Compound, Space group, Theory, "Volume in a learned potential, at its own relaxed structure [Å³ per atom]", "Formation energy in a learned potential, at its own relaxed structures [eV per atom]", "Energy above rivals in a learned potential, at its own relaxed structures [meV per atom]"
WRh4Ir, R-3, "the learned potential PET-MAD, at its own relaxed structure and not DFT's", 14.12, -0.127, 79
Ba2Hg2Pb, "Immm, no. 71", "the learned potential PET-MAD, at its own relaxed structure and not DFT's", 35.19, -0.640, 35
KLi5O3, "P21/m, no. 11", "the learned potential PET-MAD, at its own relaxed structure and not DFT's", 10.33, -1.818, 43
HfTiTeSe, P4mm, "the learned potential PET-MAD, at its own relaxed structure and not DFT's", 22.16, -1.060, 3
HfBeBi, "P-3m1, no. 164", "the learned potential PET-MAD, at its own relaxed structure and not DFT's", 21.92, -0.175, 91
Cr3VO5N, "Pc, no. 7", "the learned potential PET-OMATPES, at its own relaxed structure and not DFT's", 9.79, -2.201, 39